Formula & Space group & Case & Functional & Surface ionization energy (G0W0) [eV] & Surface one-shot GW electron affinity at the most stable facet [eV] \\
\hline
monoclinic AsO$_{3}$Y & P2$_{1}$/c, no. 14 & (100) surface plane & band alignment in G0W0 (on r2SCAN's bands) & 6.31 & 1.72 \\